Calculated properties

Zr4AlC2 (Cmcm)
functional: r2SCAN
mean atomic volume: 16.7 Å³ per atom

monoclinic Mn2Y2B2C (C2/m, No. 12)
functional: r2SCAN
reflectance at 450 nm: 45 %
reflectance at 550 nm: 45 %
reflectance at 633 nm: 45 %
reflectance at 650 nm: 45 %

tetragonal ordered Sr0.8Ca0.2Te (I4/mmm, No. 139), at a temperature of 300 K
functional: r²SCAN+rVV10
lattice thermal conductivity κ_L in the a direction: 8.3 W m⁻¹ K⁻¹
lattice contribution to the b-axis thermal conductivity: 8.3 W m⁻¹ K⁻¹
lattice thermal conductivity along the c axis: 5.5 W m⁻¹ K⁻¹

tetragonal ordered In0.6Ga0.4 (P4/mbm, No. 127)
functional: r2SCAN
elastic constant C11: 57.3 GPa
elastic constant C12: 48.3 GPa
elastic constant C13: 36.7 GPa
elastic constant C33: 55.4 GPa
elastic constant C44: 5.9 GPa
elastic constant C66: 8.4 GPa

Mg2Pd2Ga3 (C2/m)
functional: r2SCAN
Δ_SC: 0.038 meV
London length λ_L: 42 nm
coherence length in the superconducting state: 3500 nm
electronic heat capacity coefficient renormalised by electron-phonon coupling: 5.9 mJ/(K² mol of formula units)
total density of states at E_F (spin up + spin down): 0.26 per eV per atom
Drude plasma energy: 5.6 eV

orthorhombic magnesium cyanamide (MgCN2) (Pnma, No. 62)
functional: r2SCAN
lowest zone-center optical phonon frequency (negative if imaginary): 113.7 1/cm
lattice thermal conductivity at 300 K, averaged over x, y and z: 13.42 W m⁻¹ K⁻¹
mean κ_lat of the monoisotopic crystal at T = 300 K: 13.87 W m⁻¹ K⁻¹

MoTeSe (Pnnm)
functional: r2SCAN
bulk modulus B: 30 GPa

orthorhombic V2Ti2GaSe8 (Imm2, No. 44)
functional: r2SCAN
energy separation to the next valence band of the same spin: 0.17 eV

orthorhombic Al2TaZr (Pnma, No. 62)
functional: r2SCAN
remark: metallic, and in good metals electrons carry most of the heat
bulk/shear modulus ratio: 1.75
longitudinal wave velocity: 5.53 km/s
transverse speed of sound: 3.15 km/s
mean acoustic wave velocity: 3.50 km/s
Debye temp.: 395 K
theoretical minimum κ_L: 0.95 W m⁻¹ K⁻¹

triclinic LaAgS2O8 (P-1, No. 2)
functional: r2SCAN
bulk/shear modulus ratio: 2.68
longitudinal wave velocity: 4.87 km/s
transverse speed of sound: 2.43 km/s
mean acoustic wave velocity: 2.73 km/s
Debye temp.: 347 K
theoretical minimum κ_L: 0.99 W m⁻¹ K⁻¹

monoclinic Fe2La3 (C2/m, No. 12)
functional: r2SCAN
La 5d orbital occupancy per atom: 2.4
mean energy of the filled lanthanum 5d states measured from the Fermi level: -1.38 eV
La 4f orbital occupancy per atom: 0.1
mean energy of the filled lanthanum 4f states measured from the Fermi level: -1.05 eV
Fe 3d orbital occupancy per atom: 6.7
mean energy of the filled iron 3d states measured from the Fermi level: -2.44 eV

tetragonal CdPtMg2Sr (I4mm, No. 107)
functional: vdW-DF3-opt2
remark: doubtful: it includes the strain energy of another functional's geometry
ΔE_f: -0.53 eV atom⁻¹

AlB2-type scandium diboride (P6/mmm, No. 191), at a temperature of 300 K
functional: r2SCAN
third-order force as a percentage of the second-order force for classical thermal displacements: 13
100 × τ_4ph⁻¹/τ_total⁻¹ for heat-carrying modes: 2
coherence contribution to lattice thermal conductivity in percent: 0.00

tetragonal Al2ZnSc3 (P4/mmm, No. 123), Ga replacing Zn (GaZn), sublattice concentration 1/4
functional: r²SCAN+D3(BJ)-ATM+SOC
remark: doubtful
energy of substitution: -0.51 eV

monoclinic InZn3Sr3 (C2/m, No. 12)
functional: r2SCAN
4d-projected local density of states at the Fermi level per eV per strontium atom: 0.78
3d-projected local density of states at the Fermi level per eV per zinc atom: 0.007
5s-projected local density of states at the Fermi level per eV per indium atom: 0.030
5p-projected local density of states at the Fermi level per eV per indium atom: 0.67

tetragonal AlNi4Fe3 (I4/mmm, No. 139)
functional: r²SCAN+DMFT at 600 K with a fixed double counting
magnetic-ion PDOS normalized to the total DOS at the poorer DMFT gap edge (0 when the gap is absent or determined by a wide band): 0.00 %

orthorhombic Pb3Ge5 (Amm2, No. 38)
functional: HSE06
lowest zone-center optical phonon frequency (negative if imaginary): 26.70 1/cm

monoclinic Sc2CeNa3S6 (C2/m, No. 12)
functional: r2SCAN
electron m* (∥ b): 0.81 m_e
m_e* at 9° from the (100) plane normal: 0.86 m_e
electron mass 9° off the c-axis: 1.1 m_e

orthorhombic lead tetraborate (PbB4O7) (Pmn21, No. 31)
functional: r2SCAN
upper limit of the energy barrier to polarisation reversal: 198 meV per atom
potential-well depth of the polar phase (upper limit): 94.7 meV per atom
intrinsic coercive field E_c (upper bound): 84.5 MV/cm
excess energy of the non-polar reference phase over the polar crystal: 94.7 meV per atom

cubic Zn4B6O13(110) (I-43m, No. 217)
functional: r²SCAN+rVV10
VBM depth below vacuum: 6.18 eV

YURh4B4C2 (Cmmm)
functional: r2SCAN
net spin moment: 0.17 μ_B/atom

hexagonal Ru3W (P63/mmc, No. 194)
functional: r²SCAN, from the optical spectrum
conduction-electron plasma energy: 5.72 eV

tetragonal ZnPd6Sb (P4/mmm, No. 123)
functional: r2SCAN
remark: metallic, and in good metals electrons carry most of the heat
bulk/shear modulus ratio: 3.75
longitudinal wave velocity: 4.50 km/s
transverse speed of sound: 2.00 km/s
mean acoustic wave velocity: 2.25 km/s
Debye temp.: 270 K
theoretical minimum κ_L: 0.77 W m⁻¹ K⁻¹

orthorhombic Ag2CsI3 (Pnma, No. 62)
functional: r²SCAN+rVV10
energy above the hull (EAH): 0.0 meV per atom
atomization energy per atom: 2.70 eV atom⁻¹
ρ_calc: 5.24 g/cm³
ΔE_f with SOC: -0.779 eV atom⁻¹